Computed values

formula	symmetry	theory	result
CH9Cl2N5	#14	r2SCAN+rVV10	effective hole mass along a direction tilted 15° from the normal to the a–b plane 7.7 m_e; hole effective mass mh* at 15° from [100] 14 m_e; hole effective mass along b 23 m_e
CrIn2CsF6	#58	r2SCAN+U	mh* (∥ a) 3.2 m_e; hole effective mass along [001] 8.1 m_e; hole effective mass along b 15 m_e
C12H8F3N3O	P-1	r2SCAN+rVV10	hole effective mass mh* at 2° from [100] 3.5 m_e; hole effective mass along a direction 28° from [01−1] 22 m_e
V3SrRb2F12	#12	r2SCAN+U	effective hole mass along a direction tilted 16° from the normal to the a–b plane 3.4 m_e; hole effective mass along b 9.7 m_e
MgCu2SiTe4	#121	r2SCAN+rVV10	effective hole mass parallel to the ab plane 0.55 m_e; hole effective mass along [001] 0.49 m_e
TiFrCl3	#12	r2SCAN+U+rVV10	hole effective mass along b 14 m_e
yttrium scandate	#185	r2SCAN	effective hole mass parallel to the ab plane 4.6 m_e; hole effective mass along [001] 1.2 m_e
SnLi2GeBr6	#146	r2SCAN+rVV10	effective hole mass parallel to the ab plane 1.1 m_e; hole effective mass along [001] 1.8 m_e
VFeNaS3	#11	r2SCAN	hole effective mass along b 1.1 m_e; mh* (∥ a) 2.4 m_e
C6H7BrClN	#2	r2SCAN+rVV10	hole effective mass along a direction 24° from [111] 1.6 m_e; hole effective mass along a direction 34° from [10−1] 3.6 m_e; mh* (23° from b) 9.3 m_e
CdMg2Te3	#9	r2SCAN+rVV10	effective hole mass along a direction tilted 13° from the normal to the a–b plane 0.72 m_e; hole effective mass mh* at 13° from [100] 0.87 m_e; hole effective mass along b 0.95 m_e
SrGe(BO3)2	R-3	r2SCAN	effective hole mass parallel to the ab plane 3.3 m_e; hole effective mass along [001] 10 m_e